Computed values

Within GGA-PBEsol, CsNaSe [P-6m2, No. 187] is found to have a unit cell volume of 104.0 Å³, a number of formula units Z of 1 and a volume per atom of 34.66 Å³. Cd2ZnS2Te [P1] was studied in GGA-PBEsol, where its conventional cell volume equals 306.8 Å³ and its number of formula units Z equals 2. Ta<sub>2</sub>CN [P3m1, No. 156] was studied in LDA, where its conventional cell volume (4 atoms) equals 51.98 Å³. Within LDA, Si<sub>5</sub>C [P3m1, No. 156] is found to have a unit cell volume of 96.85 Å³ and a number of formula units Z of 1. Se<sub>2</sub>F [C2/m, No. 12] was studied in LDA, where its conventional cell volume (Z = 4) equals 212.2 Å³. In<sub>4</sub>Bi<sub>2</sub>Se<sub>9</sub> [P-1, No. 2] was studied in r²SCAN+D3(BJ), where its unit-cell volume (Z = 1) equals 401.3 Å³ and its volume per atom equals 26.75 Å³. Within HSE, Au<sub>8</sub>Ge [I4/mmm, No. 139] is found to have a unit-cell volume (18 atoms) of 317.6 Å³ and a volume per atom of 17.65 Å³. Within r²SCAN+U, Ca<sub>4</sub>VO<sub>5</sub> [R-3m, No. 166] is found to have a unit cell volume (hexagonal axes, 60 atoms) of 772.2 Å³. Li2MgCoN2 [R3m] was studied in GGA-PBEsol (remark: not the ground state), where its unit cell volume (hexagonal axes, Z = 3) equals 167.2 Å³. Within r²SCAN+rVV10, CoAlCrBSe6 [P1] is found to have a unit cell volume (Z = 6) of 1227 Å³. Al<sub>2</sub>AsSb [R3m, No. 160] was studied in PET-OMat-S (machine-learned potential), where its unit cell volume (hexagonal axes) equals 321.7 Å³, its number of formula units Z equals 3 and its volume per atom equals 26.81 Å³. Pb<sub>3</sub>Sb<sub>2</sub>S<sub>4</sub>Te<sub>2</sub> [R-3m, No. 166] was studied in r²SCAN+rVV10, where its cell volume (hexagonal axes) equals 921.3 Å³ and its number of atoms in the cell equals 33. Within MACE-MPA-0 (machine-learned potential), Ni<sub>3</sub>In<sub>4</sub>Sn [P4mm, No. 99] is found to have a unit-cell volume of 150.2 Å³ and a number of formula units Z of 1. Within GGA-PBEsol, orthorhombic VCrAs2 [#26] is found to have a volume of the unit cell (Z = 2) of 113.1 Å³ and a volume per atom of 14.14 Å³. AlIn<sub>3</sub>N<sub>2</sub>PAs [P1, No. 1] was studied in CHGNet 0.3.0 (machine-learned potential), where its cell volume (Z = 1) equals 158.0 Å³. Cd<sub>3</sub>In<sub>3</sub>P<sub>3</sub>SeS<sub>2</sub> [Cm, No. 8] was studied in r²SCAN+D3(BJ)-ATM, where its cell volume V equals 619.5 Å³ and its number of atoms in the cell equals 24. Within r²SCAN+rVV10, RbInSn2Te6 [P1] is found to have a conventional cell volume of 774.2 Å³ and a number of formula units Z of 2. Within r²SCAN+rVV10, NbMoTe<sub>4</sub> [Amm2, No. 38] is found to have a unit cell volume (12 atoms) of 317.6 Å³. Within GGA-PBE, orthorhombic Cd3SSeTe [#44] is found to have a unit cell volume of 366.2 Å³, a number of formula units Z of 2 and a volume per atom of 30.52 Å³. Within SOGGA, HfTi<sub>3</sub>N<sub>4</sub> [Pm-3m, No. 221] is found to have a conventional cell volume of 78.82 Å³ and a number of formula units Z of 1. Within revPBE, Ca<sub>2</sub>AgSn [Amm2, No. 38] is found to have a unit cell volume of 234.9 Å³ and a number of formula units Z of 2. Ag<sub>16</sub>Al<sub>8</sub>ReB<sub>7</sub>Se<sub>32</sub> [P-4, No. 81] was studied in HSEsol, where its unit cell volume (Z = 1) equals 1379 Å³ and its volume per atom equals 21.55 Å³. tetragonal Na<sub>3</sub>SbS<sub>4</sub> [P-42<sub>1</sub>c, No. 114] was studied in r²SCAN, where its cell volume equals 373.3 Å³ and its number of formula units Z equals 2. Within PET-OMat-S (machine-learned potential), In<sub>4</sub>Al<sub>3</sub>As<sub>2</sub>P<sub>5</sub> [R3m, No. 160] is found to have a unit-cell volume (hexagonal axes) of 1039 Å³ and a number of atoms in the cell of 42. Within GGA-PBEsol, HfV<sub>4</sub>W<sub>4</sub> [Imm2, No. 44] is found to have a cell volume (Z = 2) of 269.2 Å³. YSc4N5 [C2/m] was studied in MACE-MPA-0 (machine-learned potential), where its unit cell volume equals 244.6 Å³ and its number of atoms in the cell equals 20. Within GGA-PBEsol, In2Sc2Se3Te3 [Imm2] is found to have a cell volume V of 547.7 Å³ and a number of atoms in the cell of 20. Tl<sub>2</sub>BeSiTe<sub>4</sub> [I-42m, No. 121] was studied in r²SCAN+rVV10, where its unit cell volume equals 467.7 Å³, its number of formula units Z equals 2 and its volume per atom equals 29.23 Å³. Within r²SCAN, YCuZnIn<sub>2</sub> [I4mm, No. 107] is found to have a conventional cell volume (Z = 2) of 205.6 Å³. Within LDA, InGaZnO4 [R3m] is found to have a volume of the unit cell (hexagonal axes, Z = 3) of 237.2 Å³ and a volume per atom of 11.29 Å³. Within r²SCAN+rVV10, C<sub>10</sub>H<sub>10</sub>N<sub>2</sub>O<sub>7</sub>S<sub>2</sub>Zn<sub>2</sub> [C2/c, No. 15] is found to have a conventional cell volume (132 atoms) of 1437 Å³ and a volume per atom of 10.89 Å³. Within PET-OMAD-S (machine-learned potential), InGa<sub>2</sub>Al<sub>2</sub>As<sub>5</sub> [Imm2, No. 44] is found to have a unit cell volume of 476.7 Å³ and a number of formula units Z of 2.